First-principles data

Compound; Symmetry; Method; Result
HfNb₂Ge; Cmcm; GGA-PBEsol; "volume of the unit cell 284.7 Å³; number of atoms in the cell 16; volume per atom 17.80 Å³"
rocksalt TaC; -; RPBE; "volume of the unit cell 90.55 Å³; number of atoms in the cell 8; volume per atom 11.32 Å³"
Sr6Ge2NS; P21/c; r²SCAN+rVV10; "volume of the unit cell 599.2 Å³; number of atoms in the cell 20"
(CO₂)(PF₅)₂; R3̄m; r²SCAN+rVV10; volume of the unit cell (hexagonal axes, Z = 3) 599.9 Å³
cubic perovskite RbMgF₃; Pm3̄m; GGA-PBEsol; "volume of the unit cell 67.00 Å³; number of atoms in the cell 5"
Ti3Rh2In3; P-62m; r²SCAN-L; volume of the unit cell (Z = 1) 142.2 Å³
Ti₄MoN₅; P6̄m2; PET-OMat-S (machine-learned potential); "volume of the unit cell 98.72 Å³; number of atoms in the cell 10"
HgPb₄S₃Se₂; I4/mmm; GGA-PBEsol; "volume of the unit cell 521.0 Å³; number of formula units Z 2"
Na₂HgCd₂Te₄; C2/c; r²SCAN; "volume of the unit cell 1145 Å³; number of formula units Z 4; volume per atom 31.80 Å³"
SrAs₂O₆; P3̄1m; GGA-PBEsol; volume of the unit cell (9 atoms) 112.2 Å³
W₂Co₂Ni₃; Cmmm; GGA-PBEsol; "volume of the unit cell (Z = 2) 167.5 Å³; volume per atom 11.97 Å³"
CsPaO3; Pm-3m; r²SCAN; "volume of the unit cell 86.95 Å³; number of formula units Z 1"
CaMgTi2O6; Pmn21; rigid-ion Morse (force field); "volume of the unit cell 214.4 Å³; number of formula units Z 2"
AlNb2Ru3; P4/mmm; HSEsol; "volume of the unit cell 86.95 Å³; number of formula units Z 1"
CsLuSeTe; Pmm2; PET-OMat-S (machine-learned potential); "volume of the unit cell 187.7 Å³; number of atoms in the cell 4"
BaSe3; Cmcm; HSE; "volume of the unit cell 550.1 Å³; number of atoms in the cell 16"